Computed values

| crystal | space group | functional | result |
|---|---|---|---|
| delta-WC | - | PBEsol | volume of the conventional unit cell 20.64 Å³; number of atoms in the cell 2; volume per atom 10.32 Å³ |
| PtTiGeSi | P4mm | HSE06 | unit cell volume 60.68 Å³; number of formula units Z 1 |